First-principles data

Hf2TeS6 (C2/m), Te vacancy by r²SCAN+rVV10 with HSE06 band edges → ZPL of the conduction-band-to-defect transition (initial charge state -3) 1.22 eV, dFC (electron capture, initial charge state -3) 0.48 eV, mean phonon energy Eph for capture of an electron by the -3 charge state 23 meV, lower-bound estimate of the Huang–Rhys parameter S for electron trapping in charge state -3 20.6, classical electron capture barrier ΔEb (initial charge -3) 0.29 eV, PL peak position for radiative electron capture by the -3 charge state 0.74 eV